[r2SCAN+rVV10] barium gold tin selenide BaAu2SnSe4 (space group I222), at 300 K: median velocity of phonons carrying heat along the worst-conducting direction = 0.76 km/s, median τ of heat-carrying phonons along the direction of lowest κ = 11 ps
[r2SCAN+U] FeLiSi2O6 (space group P2_1/c), at 600 K: median velocity of phonons carrying heat along the worst-conducting direction = 2.5 km/s, median τ of heat-carrying phonons along the direction of lowest κ = 2.4 ps
[r2SCAN+rVV10] BaLu2Te4 (space group Pnma), at 300 K: median velocity of phonons carrying heat along the best-conducting direction = 1.1 km/s, median lifetime of heat-carrying phonons along the direction of highest thermal conductivity = 14 ps
[r²SCAN] barium zirconium oxide BaZr2O5 (space group C2/m), at 300 K: median velocity of phonons carrying heat along the best-conducting direction = 2.1 km/s, median lifetime of heat-carrying phonons along the direction of highest thermal conductivity = 0.73 ps
[r2SCAN+rVV10] cesium silver uranium telluride CsAgUTe3 (space group Cmcm), at 300 K: median velocity of phonons carrying heat along the best-conducting direction = 0.99 km/s, median lifetime of heat-carrying phonons along the direction of highest thermal conductivity = 15 ps
[r2SCAN+rVV10] strontium aluminum phosphide Sr3Al2P4 (space group Pnnm), at 300 K: median velocity of phonons carrying heat along the best-conducting direction = 2.2 km/s, median lifetime of heat-carrying phonons along the direction of highest thermal conductivity = 12 ps
[r2SCAN+rVV10] cesium nickel sulfide Cs2Ni3S4 (space group P6_3/mmc), at 300 K: median velocity of phonons carrying heat along the best-conducting direction = 1.8 km/s, median lifetime of heat-carrying phonons along the direction of highest thermal conductivity = 11 ps
[r2SCAN+rVV10] ZrP2Se6 (space group R3), at 300 K: median velocity of phonons carrying heat along the best-conducting direction = 1.4 km/s, median lifetime of heat-carrying phonons along the direction of highest thermal conductivity = 16 ps
[r2SCAN+rVV10] BN (space group P-6m2), at 300 K: median velocity of phonons carrying heat along the worst-conducting direction = 2.3 km/s, median τ of heat-carrying phonons along the direction of lowest κ = 13 ps
[r2SCAN+rVV10] CoFeS2 (space group Aem2), at 600 K: median velocity of phonons carrying heat along the worst-conducting direction = 1.3 km/s, median τ of heat-carrying phonons along the direction of lowest κ = 19 ps
[r²SCAN] Y4Na5Si4O16F (space group I-4), at 300 K: median v_g of heat-carrying phonons = 3.3 km/s
[r²SCAN] anatase TiO2 (space group I4_1/amd), at 300 K: median velocity of phonons carrying heat along the best-conducting direction = 3.3 km/s, median lifetime of heat-carrying phonons along the direction of highest thermal conductivity = 3.7 ps
[r2SCAN+rVV10] NbOF3 (space group Aem2), at 300 K: median velocity of phonons carrying heat along the best-conducting direction = 3.0 km/s, median lifetime of heat-carrying phonons along the direction of highest thermal conductivity = 1.4 ps